When HfNbCN in P4/mmm, tetragonal is calculated with MS2, the conventional cell volume is 45.86 Å³ and the number of formula units Z is 1.
When Sr2VNbO6 in P4/mmm, tetragonal is calculated with DFT-PBE, the conventional cell volume is 126.2 Å³ and the number of atoms in the cell is 10.
When Nb2ReAu2 in I4/mmm, tetragonal is calculated with DFT-PBEsol, the conventional cell volume is 165.3 Å³ and the number of atoms in the cell is 10.
When Sc6Ru3Ir2 in Immm is calculated with MACE-MPA-0 (machine-learned potential), the cell volume V is 394.5 Å³ and the number of atoms in the cell is 22.
When CuMnSBr in Pmn2_1, orthorhombic is calculated with r2SCAN+U+rVV10, the unit cell volume is 177.8 Å³ and the number of atoms in the cell is 8.
We ran DFT-r2SCAN on RbTlO2 in I-42d, tetragonal and found that its cell volume (16 atoms) is 321.4 Å³.
When CuPb2 in Fm-3m, cubic is calculated with r2SCAN+SOC, the unit cell volume (Z = 4) is 301.1 Å³.
When B11 TiAu in P4/nmm, tetragonal is calculated with PET-OMAD-S (machine-learned potential), the unit cell volume (Z = 2) is 65.57 Å³.
We ran PBEsol+D3 on CaMgS2 in P4/mmm, tetragonal and found that its cell volume V (Z = 1) is 79.59 Å³.
We ran SevenNet-l3i5 (machine-learned potential) on Rb5NaO2Te in P4/mmm, tetragonal and found that its cell volume is 326.7 Å³ and its number of atoms in the cell is 9.
When CdZn3Be4Se8 in P-42m is calculated with DFT-r2SCAN, the unit cell volume is 328.3 Å³, the number of atoms in the cell is 16 and the volume per atom is 20.52 Å³.
When hexagonal CdSe is calculated with PET-OMAD-S (machine-learned potential), the unit cell volume (4 atoms) is 112.6 Å³.
When Pb5SnSe6 in Amm2, orthorhombic is calculated with rev-vdW-DF2, the unit-cell volume (Z = 2) is 681.2 Å³.
When GaB2NAs2 in P3m1, trigonal is calculated with HISS, the cell volume is 76.85 Å³, the number of atoms in the cell is 6 and the volume per atom is 12.81 Å³.
We ran DFT-r2SCAN on In3Ga3As4Bi2 in P3m1, trigonal and found that its volume of the unit cell is 343.9 Å³ and its number of formula units Z is 1.
When HgI2 in I-42d is calculated with HSE06+D3, the unit-cell volume is 459.5 Å³ and the number of atoms in the cell is 12.
When MnPtNi6 in P4/mmm, tetragonal is calculated with DFT-r2SCAN, the volume of the unit cell is 92.70 Å³, the number of formula units Z is 1 and the volume per atom is 11.59 Å³.
We ran vdW-DF3-opt2 on tetradymite-type Sb2SeTe2 in R-3m, rhombohedral and found that its unit cell volume (hexagonal axes) is 460.6 Å³, its number of formula units Z is 3 and its volume per atom is 30.71 Å³.
When Zr2Hf3TiO2 in Imm2, orthorhombic is calculated with MACE-MPA-0 (machine-learned potential), the volume of the unit cell is 268.6 Å³, the number of atoms in the cell is 16 and the volume per atom is 16.79 Å³.
We ran PET-OMat-S (machine-learned potential) on Pd2In3 in P6_3/mmc, hexagonal and found that its unit cell volume is 221.8 Å³ and its number of atoms in the cell is 10.
When Nd3BaN in Pm-3m, cubic is calculated with DFT-PBEsol, the cell volume is 127.6 Å³, the number of formula units Z is 1 and the volume per atom is 25.52 Å³.
We ran CHGNet 0.3.0 (machine-learned potential) on hcp Mg and found that its conventional cell volume is 45.69 Å³ and its number of atoms in the cell is 2.
We ran DFT-PBEsol on PbHOBr in P63mc and found that its volume of the unit cell is 156.9 Å³ and its number of atoms in the cell is 8.
When MnRu2In3 in P4/mmm, tetragonal is calculated with DFT-PBEsol, the unit cell volume is 97.87 Å³ and the number of atoms in the cell is 6.